First-principles data

According to HSE06 + spin-orbit coupling, negative charge carriers (e⁻) in langasite-type Ba3Ga3NbSi2O14 has an absolute Seebeck coefficient S(T = 900 K) at doping level N = 1e+18 cm⁻³ of -731 μV K⁻¹, an absolute Seebeck coefficient S(T = 900 K) at doping level N = 1e+19 cm⁻³ of -533 μV K⁻¹, an absolute Seebeck coefficient S(T = 900 K) at doping level N = 1e+20 cm⁻³ of -335 μV K⁻¹ and an absolute Seebeck coefficient S(T = 900 K) at doping level N = 1e+21 cm⁻³ of -143 μV K⁻¹.